DFT results

PBE run on Be3Tc (space group P63/mmc) finished: volume of the unit cell = 76.80 Å³, number of atoms in the cell = 8, volume per atom = 9.600 Å³
SevenNet-l3i5 (machine-learned potential) run on TiZrBa2O6 (space group Fm-3m) finished: unit cell volume = 568.0 Å³, number of atoms in the cell = 40, volume per atom = 14.20 Å³
revTPSS run on rutile OsO2 finished: unit cell volume (Z = 2) = 64.32 Å³
BEEF-vdW run on Ca2O2BrCl (space group C2/m) finished: volume of the unit cell (24 atoms) = 536.7 Å³, volume per atom = 22.36 Å³
PBEsol run on GaNi2 (space group P63/mmc) finished: conventional cell volume (6 atoms) = 68.75 Å³
r2SCAN run on Ni2CaSb2 (space group I4/mmm) finished: cell volume V (Z = 2) = 201.9 Å³
OFR2 run on BiTi (space group Pm-3m) finished: unit cell volume = 42.20 Å³, number of atoms in the cell = 2
SCAN run on K2SBr3F3 (space group Fmm2) finished: unit cell volume (Z = 4) = 917.7 Å³, volume per atom = 25.49 Å³
vdW-DF-C09 run on ZnHg2MgTe4 (space group I-4) finished: volume of the unit cell = 514.9 Å³, number of formula units Z = 2, volume per atom = 32.18 Å³
r²SCAN+rVV10 run on Te4O9 (space group R-3) finished: unit-cell volume (hexagonal axes) = 1089 Å³, number of formula units Z = 6
LDA run on SnPb4S5 (space group Immm) finished: cell volume V = 493.1 Å³, number of atoms in the cell = 20
PET-OMat-S (machine-learned potential) run on CuCaP (space group P63/mmc) finished: volume of the conventional unit cell (Z = 2) = 111.0 Å³, volume per atom = 18.50 Å³
PBEsol run on PbCdCs2Cl6 (space group Fm-3m) finished: unit cell volume = 1265 Å³, number of atoms in the cell = 40
r²SCAN+rVV10 run on Ti9Cd2Tl2Al2C5 (space group R3m) finished: volume of the unit cell (hexagonal axes) = 888.0 Å³, number of formula units Z = 3
PBE run on Pb2TeSe (space group P4/mmm) finished: unit-cell volume (4 atoms) = 131.6 Å³
PBEsol run on LaHfAs (space group P4/nmm) finished: unit cell volume (Z = 2) = 141.4 Å³
PBEsol run on PtLaGe2Si (space group I4mm) finished: cell volume V (Z = 2) = 191.6 Å³, volume per atom = 19.16 Å³
r2SCAN run on In3Ba8 (space group P-1) finished: cell volume V = 1024 Å³, number of atoms in the cell = 22
r2SCAN run on RbLiFe2O4 (space group P21) finished: unit cell volume = 242.6 Å³, number of formula units Z = 2
r²SCAN+rVV10 run on C28H20N2O4 (space group P-1) finished: unit cell volume (54 atoms) = 527.6 Å³
PBEsol run on L12 Pt3Fe (remark: not the ground state) finished: cell volume V = 57.44 Å³, number of formula units Z = 1, volume per atom = 14.36 Å³
BLYP+D3(BJ) run on ZnNaRbS2 (space group C2/c) finished: unit cell volume (20 atoms) = 489.9 Å³
PBEsol run on Bi2YO4F (space group P4/mmm) finished: unit cell volume (Z = 1) = 122.0 Å³
r²SCAN+rVV10 run on In2IrLa5 (space group Pbam) finished: cell volume V = 507.5 Å³, number of atoms in the cell = 16, volume per atom = 31.72 Å³